With PBEsol+DMFT, we obtain for NiAu3 [P4/mmm] a Sommerfeld constant of 7.480 mJ/(mol K²).
With PBEsol+DMFT, we obtain for tetragonal PdCuAs [P4/nmm, tetragonal] a Sommerfeld constant of 3.207 mJ/(mol K²).
Calculations on monoclinic FeMn₃B₃C [Pm, monoclinic] with PBEsol+DMFT yield a Sommerfeld constant of 55.632 mJ/(mol K²).
With DFT-PBEsol, we obtain for rhombohedral BiBa₂I [R3̄m, rhombohedral] a lowest zone-center optical phonon frequency (negative if imaginary) of 54.03 cm⁻¹, a coefficient of linear expansion at 300 K averaged over the three principal axes of 22.65 10⁻⁶/K, a Gruneisen gamma at 300 K of 1.553, a heat capacity C_p at 300 K of 101.92 J/(mol K) and a standard entropy at 298.15 K of 219.48 J/(mol K).
With PBEsol+DMFT, we obtain for orthorhombic Ni₃Se₂ [Cmcm, orthorhombic] (lattice parameters set to Ni₃S₂ values) a Sommerfeld constant of 9.220 mJ/(mol K²).
Calculations on hexagonal Nb₂SiC [P6₃/mmc, hexagonal] with DFT-r2SCAN yield a hull distance of 65 meV/atom, a cohesion energy of 6.90 eV atom⁻¹, a density of states at the Fermi level of 0.30 per eV per atom, an unrenormalized Sommerfeld coefficient γ_0 of 2.84 mJ/(mol K²) and a density of 6.74 g/cm3.
With harmonic phonons (r2SCAN+U, with PBEsol+U's Born charges), we obtain for hexagonal delafossite FeAgO₂ a lowest phonon frequency ω_min in r2SCAN+U (negative if imaginary, otherwise set to 0) of 0 cm⁻¹, a highest lattice vibrational frequency from r2SCAN with a Hubbard U correction of 665 cm⁻¹, an average vibrational frequency from r2SCAN with a Hubbard U correction of 306 cm⁻¹, a ratio of upper to lower edge of the lowest phonon band gap (r2SCAN+U, 1 if no gap) of 1, a phonon zero-point energy E_ZP from r2SCAN with a Hubbard U correction of 56.9 meV/atom and a S_vib (298 K, r2SCAN+U) of 92.8 J/(mol K).
With DFT-r2SCAN, we obtain for orthorhombic WIrRbO₆ [Imma, orthorhombic] a hull distance of 55 meV/atom, a cohesion energy of 5.38 eV atom⁻¹, a density of states at the Fermi level of 0.21 per eV per atom, an unrenormalized Sommerfeld coefficient γ_0 of 4.50 mJ/(mol K²), a density of 7.01 g/cm3 and a formation energy per atom including spin-orbit coupling of -1.737 eV atom⁻¹.
Calculations on monoclinic RuW₃V₆ [P2₁/m, monoclinic] with DFT-r2SCAN yield a hull distance of 20 meV/atom, a cohesion energy of 6.00 eV atom⁻¹, a density of states at the Fermi level of 0.60 per eV per atom, an unrenormalized Sommerfeld coefficient γ_0 of 14.1 mJ/(mol K²), a density of 11.4 g/cm3 and a formation energy per atom including spin-orbit coupling of -0.167 eV atom⁻¹.
With r2SCAN+rVV10, we obtain for glassy In₂O₃-SnO₂-ZnO (molar ratio 23.5:43.2:33.3) (remark: a learned potential made the glass) a lattice vibrational entropy at 300 K of 2.61 k_B per atom and a zero-point vibrational energy (ZPVE) of 62.7 meV/atom.
With DFT-r2SCAN, we obtain for orthorhombic AlZr₃N [Cmcm, orthorhombic] a hull distance of 0.0 meV/atom, a cohesion energy of 6.19 eV atom⁻¹, a density of states at the Fermi level of 0.51 per eV per atom, an unrenormalized Sommerfeld coefficient γ_0 of 6.00 mJ/(mol K²) and a density of 5.97 g/cm3.
With DFT-r2SCAN, we obtain for monoclinic Ru₂Ta₆Ti [C2/m, monoclinic] a hull distance of 41 meV/atom, a cohesion energy of 7.52 eV atom⁻¹, a density of states at the Fermi level of 0.61 per eV per atom, an unrenormalized Sommerfeld coefficient γ_0 of 12.87 mJ/(mol K²), a density of 14.75 g/cm3 and a formation energy per atom including spin-orbit coupling of -0.305 eV atom⁻¹.